Compound & Symmetry & Case & Functional & Electronic heat capacity coefficient γ [mJ/(mol K²)] \\
\hline
Sc2Co3Ir3B4 & P6/mmm & +1.12% shear, axes [1-100] and [0001] & PBEsol+DMFT & 28.64 \\
Fe2CdSi & P4/mmm & - & PBEsol+DMFT & 41.48 \\
CrIr2Ni & I-4m2 & - & PBEsol+DMFT & 24.908 \\
Rh2ZnGe & P4/mmm & (110) face, t_film = 4.2 Å & PBEsol+DMFT & 5.092 \\